{"compound": "Sr2CdPbS4", "space_group": "P2/m", "method": "r2SCAN meta-GGA", "lowest optical phonon at the zone centre (negative if imaginary) [cm⁻¹]": 45.57, "mean electronic relative permittivity": 6.080, "long-wavelength refractive index (mean over directions)": 2.466}
{"compound": "TeP2O6F2", "space_group": "P-3", "system": "+0.5% biaxial strain in the (0001) plane", "method": "HSE06+D3", "lowest optical phonon at the zone centre (negative if imaginary) [cm⁻¹]": 31.66}
{"compound": "Cu2AlSi2", "space_group": "P-3m1", "method": "r2SCAN meta-GGA", "lowest optical phonon at the zone centre (negative if imaginary) [cm⁻¹]": -65.27}
{"compound": "K2NaLiSSe", "space_group": "Pmm2", "system": "+1% biaxial strain in the (100) plane", "method": "r2SCAN meta-GGA", "lowest optical phonon at the zone centre (negative if imaginary) [cm⁻¹]": 70.66, "mean electronic relative permittivity": 3.453, "long-wavelength refractive index (mean over directions)": 1.858}
{"compound": "InCu", "space_group": "P63/mmc", "system": "at 5 GPa", "method": "SOGGA", "lowest optical phonon at the zone centre (negative if imaginary) [cm⁻¹]": 119.6}
{"compound": "Ba₂H₃Br", "space_group": "No. 164", "method": "SOGGA", "lowest optical phonon at the zone centre (negative if imaginary) [cm⁻¹]": 72.62, "mean electronic relative permittivity": 4.705, "long-wavelength refractive index (mean over directions)": 2.169, "birefringence (extraordinary less ordinary index)": -0.135}
{"compound": "tetragonal Fe2B", "space_group": "I4/mcm", "system": "at 16 GPa", "method": "r2SCAN meta-GGA", "lowest optical phonon at the zone centre (negative if imaginary) [cm⁻¹]": -57.59}
{"compound": "ordered Cs₂Te₀.₅Se₀.₅", "space_group": "No. 123", "method": "vdW-DF-cx", "lowest optical phonon at the zone centre (negative if imaginary) [cm⁻¹]": 36.54}
{"compound": "CdB2GeO6", "space_group": "R-3", "system": "on the lattice of MgB2GeO6", "method": "DFT (PBEsol)", "lowest optical phonon at the zone centre (negative if imaginary) [cm⁻¹]": 159.3, "mean electronic relative permittivity": 3.676, "long-wavelength refractive index (mean over directions)": 1.917, "birefringence (extraordinary less ordinary index)": -0.124}
{"compound": "SrBi₂HfO₆", "space_group": "No. 146", "method": "SevenNet-l3i5 (machine-learned potential)", "lowest optical phonon at the zone centre (negative if imaginary) [cm⁻¹]": 68.27}
{"compound": "Sc2C3N6", "space_group": "C2/m", "method": "DFT (PBEsol)", "lowest optical phonon at the zone centre (negative if imaginary) [cm⁻¹]": 157.0, "mean electronic relative permittivity": 5.875, "mean lattice thermal conductivity at 300 K [W/(m K)]": 10.29, "mean lattice thermal conductivity at 300 K with a single isotope of each element [W/(m K)]": 10.29, "long-wavelength refractive index (mean over directions)": 2.424}
{"compound": "AgMgVSO₃", "space_group": "No. 1", "method": "r2SCAN meta-GGA", "lowest optical phonon at the zone centre (negative if imaginary) [cm⁻¹]": 58.90}
{"compound": "CaZrF₆", "space_group": "No. 12", "system": "in the CaTiF₆ lattice", "method": "DFT (PBEsol)", "lowest optical phonon at the zone centre (negative if imaginary) [cm⁻¹]": -49.74, "mean electronic relative permittivity": 2.084, "long-wavelength refractive index (mean over directions)": 1.444}
{"compound": "Ba₂SH₂", "space_group": "No. 164", "system": "P = 6 GPa", "method": "r2SCAN meta-GGA", "lowest optical phonon at the zone centre (negative if imaginary) [cm⁻¹]": 81.92, "mean electronic relative permittivity": 4.179, "long-wavelength refractive index (mean over directions)": 2.044, "birefringence (extraordinary less ordinary index)": 0.009}
{"compound": "LaIBr2", "space_group": "Cmc21", "system": "-1% uniaxial strain along [100]", "method": "r2SCAN+D3(BJ)", "lowest optical phonon at the zone centre (negative if imaginary) [cm⁻¹]": 47.61}
{"compound": "Mg₃SnSe₄", "space_group": "No. 121", "method": "PET-OMAD-S (machine-learned potential)", "lowest optical phonon at the zone centre (negative if imaginary) [cm⁻¹]": 48.03}